Computed values

| crystal | symmetry | experiment | theory | result |
|---|---|---|---|---|
| LaPt2ZnGa | I-4m2 | - | r2SCAN | E_hull 21 meV atom⁻¹; cohesive energy per atom 4.89 eV/atom; DOS at the Fermi level 0.53 per eV per atom; unrenormalised electronic heat capacity coefficient 6.20 mJ/(mol K²); crystallographic density Dx 11.22 g/cm³; ΔEf with SOC -0.944 eV/atom |
| Yb3Ni6Si2 | Im-3m | - | r2SCAN | E_hull 0.0 meV atom⁻¹; cohesive energy per atom 4.49 eV/atom; DOS at the Fermi level 1.13 per eV per atom; unrenormalised electronic heat capacity coefficient 29.3 mJ/(mol K²); crystallographic density Dx 9.45 g/cm³; ΔEf with SOC -0.574 eV/atom |
| Ti5Ge4 | #62 | - | r2SCAN | E_hull 0.0 meV atom⁻¹; cohesive energy per atom 5.06 eV/atom; DOS at the Fermi level 0.52 per eV per atom; unrenormalised electronic heat capacity coefficient 10.98 mJ/(mol K²); crystallographic density Dx 6.12 g/cm³ |
| Sr3Ag8Zn3 | C2/m | - | r2SCAN | E_hull 34 meV atom⁻¹; cohesive energy per atom 2.55 eV/atom; DOS at the Fermi level 0.38 per eV per atom; unrenormalised electronic heat capacity coefficient 12.6 mJ/(mol K²); crystallographic density Dx 7.20 g/cm³ |
| Sc5PTe5 | #12 | - | r2SCAN+rVV10 | E_hull 57 meV atom⁻¹; cohesive energy per atom 4.84 eV/atom; DOS at the Fermi level 0.45 per eV per atom; unrenormalised electronic heat capacity coefficient 11.8 mJ/(mol K²); crystallographic density Dx 5.26 g/cm³; ΔEf with SOC -1.457 eV/atom |
| CaIrZnGa | #36 | - | r2SCAN | E_hull 44 meV atom⁻¹; cohesive energy per atom 3.91 eV/atom; DOS at the Fermi level 0.51 per eV per atom; unrenormalised electronic heat capacity coefficient 4.84 mJ/(mol K²); crystallographic density Dx 7.98 g/cm³; ΔEf with SOC -0.519 eV/atom |
| Cs3ThPu2Se6 | C2/m | - | r2SCAN+rVV10 | E_hull 0.0 meV atom⁻¹; cohesive energy per atom 4.54 eV/atom; DOS at the Fermi level 0.75 per eV per atom; unrenormalised electronic heat capacity coefficient 21.2 mJ/(mol K²); crystallographic density Dx 6.45 g/cm³; ΔEf with SOC -1.825 eV/atom |
| MgRuGe | #62 | - | r2SCAN | E_hull 38 meV atom⁻¹; cohesive energy per atom 4.30 eV/atom; DOS at the Fermi level 0.41 per eV per atom; unrenormalised electronic heat capacity coefficient 2.85 mJ/(mol K²); crystallographic density Dx 6.74 g/cm³ |
| five-layered modulated Ni2MnGa martensite | #12 | Ni2MnGa (L21, Fm-3m): density = 8.13 g/cm³ (293 K, X-ray density from cell 5.827 A, X-ray diffraction) | r2SCAN | E_hull 0.0 meV atom⁻¹; cohesive energy per atom 4.23 eV/atom; DOS at the Fermi level 0.33 per eV per atom; unrenormalised electronic heat capacity coefficient 3.08 mJ/(mol K²); crystallographic density Dx 8.40 g/cm³ |
| Sc2MgRh4Ga | P4/mmm | - | r2SCAN | E_hull 0.0 meV atom⁻¹; cohesive energy per atom 5.24 eV/atom; DOS at the Fermi level 0.30 per eV per atom; unrenormalised electronic heat capacity coefficient 5.68 mJ/(mol K²); crystallographic density Dx 8.14 g/cm³ |
| Sc2IrPt | #123 | - | r2SCAN | E_hull 25 meV atom⁻¹; cohesive energy per atom 6.41 eV/atom; DOS at the Fermi level 0.41 per eV per atom; unrenormalised electronic heat capacity coefficient 3.88 mJ/(mol K²); crystallographic density Dx 11.56 g/cm³; ΔEf with SOC -1.172 eV/atom |
| Ce2InS5 | #55 | - | r2SCAN | E_hull 32 meV atom⁻¹; cohesive energy per atom 4.89 eV/atom; DOS at the Fermi level 0.84 per eV per atom; unrenormalised electronic heat capacity coefficient 15.76 mJ/(mol K²); crystallographic density Dx 5.28 g/cm³ |